We ran DFT (r2SCAN) on a-NiAuP (atomic ratio Ni:Au:P = 44:31:25) (remark: a learned potential made the glass; the alloy has partly unmixed) and found that its vibrational entropy at 300 K is 4.28 k_B per atom and its zero point energy E_ZP is 33.4 meV/atom.
We ran PBEsol+DMFT on intermetallic TiAg2In (space group F-43m) and found that its γ is 9.612 mJ/(mol K²).
When intermetallic Sc3Ni7Zn2 (space group R-3m) is calculated with DFT (r2SCAN), the E_above_hull is 18 meV/atom, the cohesive energy (E_coh) is 4.39 eV atom⁻¹, the electronic DOS g(E_F) is 0.52 per eV per atom, the bare electronic specific heat coefficient γ is 14.6 mJ/(mol K²) and the crystal density is 6.98 g cm⁻³.
We ran DFT (r2SCAN) on gadolinium ruthenium oxide (GdRuO4) (space group C2/c) and found that its heat capacity C_v at 50 K is 17.4 J/(mol K), its heat capacity C_v at 100 K is 47.4 J/(mol K), its heat capacity C_v at 200 K is 91.8 J/(mol K), its heat capacity C_v at 298 K is 115.2 J/(mol K), its heat capacity C_v at 600 K is 139.2 J/(mol K) and its heat capacity C_v at 1000 K is 145.8 J/(mol K).